Simulation summary

According to r²SCAN, EuAl2S4 (Cccm, #66) (at 600 kelvin) has a frequency below which heat is carried (50%) of 100 cm-1 and a frequency below which heat is carried (90%) of 272 cm-1.
According to r²SCAN, MgInAlO4 (P4122) (at 300 K) has a frequency below which heat is carried (50%) of 75 cm-1 and a frequency below which heat is carried (90%) of 195 cm-1.
At the r²SCAN level, BiAlO3 (Pcca, #54) (at 600 kelvin) shows a frequency below which heat is carried (50%) of 57 cm-1 and a frequency below which heat is carried (90%) of 380 cm-1.
At the r2SCAN+U level, NdFeO3 perovskite (at 300 kelvin) shows a frequency below which heat is carried (50%) of 63 cm-1 and a frequency below which heat is carried (90%) of 219 cm-1.
According to r²SCAN, SrZr(PO4)2 (P-1, #2) (at 600 kelvin) has a frequency below which heat is carried (50%) of 57 cm-1 and a frequency below which heat is carried (90%) of 489 cm-1.
At the r2SCAN+U level, Ca5FeO6 (C2/m, #12) (at 300 kelvin) shows a frequency below which heat is carried (50%) of 71 cm-1 and a frequency below which heat is carried (90%) of 274 cm-1.
At the r²SCAN level, LiTaTeO6 (R3, #146) (at 600 kelvin) shows a frequency below which heat is carried (50%) of 87 cm-1 and a frequency below which heat is carried (90%) of 148 cm-1.
According to r²SCAN, A15 V3Ir (at 300 kelvin) has a frequency below which heat is carried (50%) of 105 cm-1 and a frequency below which heat is carried (90%) of 250 cm-1.
At the r2SCAN+U level, LaNiTeO6 (C2, #5) (at 600 kelvin) shows a frequency below which heat is carried (50%) of 64 cm-1 and a frequency below which heat is carried (90%) of 237 cm-1.
According to r²SCAN, Ca3YRhO6 (R-3c) (at 600 K) has a frequency below which heat is carried (50%) of 80 cm-1 and a frequency below which heat is carried (90%) of 290 cm-1.
At the r2SCAN+rVV10 level, ordered Sn0.75Ge0.25S (Pm, #6) (at 600 kelvin) shows a frequency below which heat is carried (50%) of 42 cm-1 and a frequency below which heat is carried (90%) of 108 cm-1.
According to r2SCAN+rVV10, PtTe (R-3m, #166) (at 300 kelvin) has a frequency below which heat is carried (50%) of 38 cm-1 and a frequency below which heat is carried (90%) of 68 cm-1.
According to r²SCAN, MgIn2TiO6 (R3, #146) (at 600 kelvin) has a frequency below which heat is carried (50%) of 66 cm-1 and a frequency below which heat is carried (90%) of 125 cm-1.
According to r²SCAN, NiAs-type AlP (at 300 kelvin) has a frequency below which heat is carried (50%) of 145 cm-1 and a frequency below which heat is carried (90%) of 279 cm-1.
At the r²SCAN level, Ba2InTaO6 (Fm-3m) (at 600 K) shows a frequency below which heat is carried (50%) of 83 cm-1 and a frequency below which heat is carried (90%) of 292 cm-1.
At the r2SCAN+rVV10 level, Ba2MnTeSe2 (Pnma, #62) (at 300 kelvin) shows a frequency below which heat is carried (50%) of 35 cm-1 and a frequency below which heat is carried (90%) of 81 cm-1.